First-principles data

Calculations on K<sub>3</sub>PaU<sub>3</sub>S<sub>8</sub> (space group R-3m) with r2SCAN+rVV10 yield a magnetic moment of 0.67 μB/atom.

Calculations on Ag<sub>2</sub>NiF<sub>4</sub> (space group Pbam) with r2SCAN+U (remark: without LO-TO splitting) yield a highest zone-center phonon of 440 cm-1.

With HSE06, we obtain for RuCoCu2Al2 (space group Fmm2) a volume of 13.4 Å³/atom.

Calculations on Pt<sub>5</sub>SiAs (space group P4/mmm) with PBEsol+SOC yield a density of states within about 0.2 eV of the Fermi level of 0.559 states/eV per atom.

Calculations on ScHfZnGa (space group P4mm) with r2SCAN yield a net spin moment (with spin-orbit coupling) of 0.08 μB per formula unit.

With r2SCAN, we obtain for TiC(111)/4H-SiC(0001) interface with N substituted for C (3.05×10¹⁴ cm⁻²) (remark: the cell has a built-in field; a lone dopant may differ; an idealized interface; this method failed its lab check on Si and Ge) an electron barrier of 1.08 eV and a hole barrier of 1.52 eV.

Calculations on Sr<sub>2</sub>CuAgSb<sub>2</sub> (space group P-6m2) with r2SCAN+rVV10 yield an electron density of states mass of 1.1 m_e, an effective density of conduction states at 300 K of 2.9e+19 per cm³, a distance to the next conduction band of 0.10 eV, a hole mass of 0.16 m_e, a hole density of states mass of 0.31 m_e and an effective density of valence states at 300 K of 4.2e+18 per cm³.

Calculations on MgPd<sub>4</sub>Ga<sub>3</sub> (space group R-3m) with r2SCAN yield a mean Bader charge (Mg) of 1.62 e, a mean Bader charge (Pd) of -0.76 e and a mean Bader charge (Ga) of 0.48 e.

Calculations on a C dopant on a Ta site (CTa) in Ta<sub>2</sub>O<sub>5</sub> glass (averaged over sites) with r2SCAN (remark: the same calculation in HSE06 failed its lab check; a learned potential made the glass) yield a transition level above valence band (0/-1) of 0.46 eV, a transition level above valence band (-1/-2) of 3.92 eV, a transition level above valence band (-2/-3) of 3.49 eV and a transition level above valence band (-1/-3) of 3.71 eV.

Calculations on tetragonal Rb2IrCl2Br4 (space group No. 139) with MS-PBEl (remark: doubtful: it includes the strain energy of another functional's geometry) yield a formation energy of -1.01 eV/atom.

With r2SCAN, we obtain for Ca5Al2 (space group Ibam) a density of 1.89 g/cm³, an energy above competing phases of 24 meV/atom, a cohesive energy of 2.68 eV/atom and a states at Fermi level of 0.34 per eV per atom.

With r2SCAN, we obtain for Y<sub>5</sub>Pd<sub>4</sub>Ga (space group P4/mmm) a plasma frequency of 4.84 eV, a rms Fermi velocity of 5.89 ×10⁵ m/s, a resistivity times mean free path of 13.1 ×10⁻¹⁶ Ω m², a lowest plasma frequency of 4.02 eV, a highest plasma frequency of 5.20 eV and a resistivity times mean free path along best axis of 11.4 ×10⁻¹⁶ Ω m².

With r2SCAN, we obtain for Ag<sub>2</sub>InF<sub>5</sub> (space group Cmcm) an energy above hull of 59 meV/atom, a cohesive energy of 3.52 eV/atom and a density of 5.11 g/cm³.

With r2SCAN+rVV10, we obtain for the CrSi2-type NbGe<sub>2</sub>(10-10)/1:2 ordered perovskite Ba<sub>3</sub>MgNb<sub>2</sub>O<sub>9</sub>(11-20) interface (remark: this method failed a lab check: work of separation) a work of separation of 1.38 J/m².

With r2SCAN, we obtain for Rh<sub>5</sub>Pt<sub>4</sub> (space group I4/mmm) a states at the Fermi level per eV per atom of its element (Rh 4d) of 1.87 and a states at the Fermi level per eV per atom of its element (Pt 5d) of 1.15.

Calculations on p-type carriers in MgHfPd<sub>2</sub>Bi<sub>2</sub> (space group I-42d) with r2SCAN + spin-orbit coupling (remark: The undoped crystal's own electrons and holes change the coefficient by 10 μV/K or more up to 10¹⁹ per cm³ at 300 K, up to 10²⁰ at 600 K and up to 10²⁰ at 900 K, and the second set's often at heavier doping and lower temperature too. Those values hang on the overlap, and on giving electrons and holes the same relaxation time. HSE06 gives these bands no gap) yield a Seebeck coefficient at 900 K (doping 1e+18 per cm³) of 22 μV/K, a Seebeck coefficient at 900 K (doping 1e+19 per cm³) of 29 μV/K, a Seebeck coefficient at 900 K (doping 1e+20 per cm³) of 88 μV/K and a Seebeck coefficient at 900 K (doping 1e+21 per cm³) of 95 μV/K.

Calculations on BaPd<sub>2</sub>S<sub>3</sub> (space group P4<sub>1</sub>2<sub>1</sub>2) with r2SCAN yield a hole mass (in the ab plane) of 1.1 m_e and a hole mass (along c) of 1.7 m_e.

Calculations on the hexagonal BaAgP(0001)/wurtzite-stannite Cu<sub>2</sub>HgSiSe<sub>4</sub>(010) interface with r2SCAN+rVV10 yield a work of separation of 0.66 J/m², a shortest distance across of 3.21 Å and an interface dipole of -2.94 eV.

With optPBE-vdW, we obtain for AlAs (space group P4<sub>2</sub>/mnm) (uniaxial [110] strain of -2.4%) an energy relative to the unstrained cell of 3.086 meV/atom and a uniaxial stress, positive in tension of -1.608 GPa.

With r2SCAN+U, we obtain for Ca<sub>3</sub>Mn<sub>2</sub>Ge<sub>3</sub>O<sub>12</sub> (space group I4<sub>1</sub>/a) a vibrational free energy (50 K) of 70 meV/atom, a vibrational free energy (100 K) of 69 meV/atom, a vibrational free energy (200 K) of 61 meV/atom, a vibrational free energy (298 K) of 47 meV/atom, a vibrational free energy (600 K) of -34 meV/atom and a vibrational free energy (1000 K) of -195 meV/atom.

Calculations on Ti<sub>2</sub>Mo<sub>2</sub>C<sub>3</sub> (space group C2/m) (in the unit cell of Ti<sub>2</sub>Cr<sub>2</sub>C<sub>3</sub>) with r2SCAN yield a density of states within about 0.2 eV of the Fermi level of 0.355 states/eV per atom.

Calculations on ZnGaAs<sub>3</sub> (space group Pnn2) with r2SCAN yield a formation energy of -0.25 eV/atom.

With HSE06, we obtain for Ba2MnP2 (space group Ibam) a calculated band gap of 1.26 eV.

With r2SCAN + spin-orbit coupling, we obtain for Sr<sub>2</sub>ZnWO<sub>6</sub> (space group Fm-3m) a valence spin splitting of 0.00 meV, a valence spin splitting coefficient α of 0.00 eV Å, a conduction spin splitting of 0.00 meV and a conduction spin splitting coefficient α of 0.00 eV Å.

Calculations on CaFeAuP (space group P4/nmm) with r2SCAN yield a log moment slope with log volume of 0.90 and a hydrostatic bulk modulus of 73.4 GPa.

Calculations on AgSO4 (space group I-4) with r2SCAN yield a shear modulus of 21.8 GPa, a Young's modulus of 52.5 GPa, a Poisson ratio of 0.20, a density of 4.19 g/cm³, a hydrostatic bulk modulus of 26.3 GPa and a universal anisotropy index of 2.4.

Calculations on FrSnAs (space group P6<sub>3</sub>mc) with r2SCAN+rVV10 shifted to the HSE06 gap yield a calculated onset above band gap of 0.10 eV, an onset of direct absorption at 10 per μm of 1.90 eV, a direct absorption at 589 nm of 24 per μm and an efficiency of an ideal solar cell 0.5 μm thick by direct absorption of 12.6 %.

With r2SCAN shifted to the HSE06 gap, we obtain for Rb<sub>2</sub>Tl<sub>4</sub>O<sub>7</sub> (space group P-31m) a calculated onset above band gap of 0.25 eV, an onset of direct absorption at 10 per μm of 2.31 eV, a direct absorption at 589 nm of 8.8 per μm and an efficiency of an ideal solar cell 0.5 μm thick by direct absorption of 26.2 %.

Calculations on SrCa<sub>3</sub>Si<sub>2</sub> (space group Pmc2<sub>1</sub>) with r2SCAN yield a rms displacement along one axis at 298 K (Sr) of 0.114 Å, a rms displacement along one axis at 298 K (Ca) of 0.117 Å and a rms displacement along one axis at 298 K (Si) of 0.106 Å.

With r2SCAN + spin-orbit coupling, we obtain for triclinic C15H8BrNS2 (space group #2) a r2SCAN gap with the coupling of 2.24 eV.

Calculations on LiCaAlSb2 (space group P3m1) (temperature: 300, grain: 50) with r2SCAN yield a lattice thermal conductivity in its best direction at 300 K by the Boltzmann equation in r2SCAN of 6.12 W/(m K), a mean lattice thermal conductivity with one isotope of each element at 300 K by the Boltzmann equation in r2SCAN of 5.51 W/(m K), a share of the heat-carrying phonons' scattering that is by four-phonon collisions at 300 K by the Boltzmann equation in r2SCAN of 8.4 %, a free path beyond which half of the heat is carried at 300 K by the Boltzmann equation in r2SCAN of 43.0 nm, a lattice thermal conductivity along a at 300 K by the Boltzmann equation in r2SCAN of 6.12 W/(m K) and a lattice thermal conductivity along b at 300 K by the Boltzmann equation in r2SCAN of 6.12 W/(m K).

With r2SCAN, we obtain for Ag2PtF8 (space group C2/m) a field gradient Vzz (Ag) of 18.6 ×10²¹ V/m² and a field gradient's asymmetry (Ag) of 0.07.